{"compound": "AgPb2Nb3O10", "space_group": "I41/amd", "method": "r2SCAN meta-GGA", "D_calc [g/cc]": 7.18, "energy relative to competing phases [meV atom⁻¹]": 1, "cohesive energy per atom [eV per atom]": 5.81}
{"compound": "amorphous aluminum silicon oxynitride (Si/(Al+Si) = 0.12, N/(N+O) = 0.16)", "method": "r2SCAN+rVV10", "remark": "a learned potential made the glass", "material density [g/cc]": 3.048, "Young's modulus of elasticity [GPa]": 164.636, "average cation coordination number": 4.392, "average bond distance [Å]": 1.805, "formation energy relative to the pure elements [eV per atom]": -2.837}
{"compound": "ScHfN", "space_group": "R3m", "method": "DFT-LDA", "D_calc [g/cc]": 9.12, "energy relative to competing phases [meV atom⁻¹]": 37, "density of states at the Fermi energy [per eV per atom]": 0.49}
{"compound": "VB2O4", "space_group": "#14", "method": "r2SCAN+U", "D_calc [g/cc]": 3.88, "energy relative to competing phases [meV atom⁻¹]": 54}
{"compound": "Au2RuO5", "space_group": "#14", "method": "r2SCAN meta-GGA", "D_calc [g/cc]": 9.97, "energy relative to competing phases [meV atom⁻¹]": 89, "cohesive energy per atom [eV per atom]": 3.87, "density of states at the Fermi energy [per eV per atom]": 0.39}
{"compound": "La4NiPt3Sn2", "space_group": "#8", "method": "r2SCAN meta-GGA", "D_calc [g/cc]": 9.668, "mean nearest-neighbour distance [Å]": 2.825, "length of lattice vector a [Å]": 8.622, "unit-cell edge length b [Å]": 7.732, "lattice constant c [Å]": 7.711, "lattice angle β of the conventional cell [°]": 106.2}
{"compound": "amorphous silicon lanthanum calcium oxynitride (La/(Si+La+Ca) = 0.21, Ca/(Si+La+Ca) = 0.19, N/(N+O) = 0.34)", "method": "r2SCAN+rVV10", "remark": "a learned potential made the glass", "material density [g/cc]": 3.744, "Young's modulus of elasticity [GPa]": 91.407, "average cation coordination number": 5.016, "average bond distance [Å]": 2.104, "formation energy relative to the pure elements [eV per atom]": -2.565}
{"compound": "La2CoMnO6", "space_group": "R-3", "method": "r2SCAN+U", "D_calc [g/cc]": 6.86}
{"compound": "Sr7HgTe7", "space_group": "#129", "method": "r2SCAN meta-GGA", "D_calc [g/cc]": 5.09, "energy relative to competing phases [meV atom⁻¹]": 26, "cohesive energy per atom [eV per atom]": 3.80}
{"compound": "Sc2Co2Cu", "space_group": "P4/mbm", "method": "r2SCAN meta-GGA", "D_calc [g/cc]": 5.83}
{"compound": "amorphous hafnium zirconium oxynitride (Zr/(Hf+Zr) = 0.13, N/(N+O) = 0.06)", "method": "r2SCAN+rVV10", "remark": "a learned potential made the glass", "material density [g/cc]": 8.92}
{"compound": "NbMoW", "space_group": "#74", "method": "r2SCAN meta-GGA", "D_calc [g/cc]": 11.95, "mean nearest-neighbour distance [Å]": 2.777, "length of lattice vector a [Å]": 5.229, "unit-cell edge length b [Å]": 5.311, "lattice constant c [Å]": 7.456, "⟨dNN⟩ (Mo site, 6-fold coordination) [Å]": 2.629}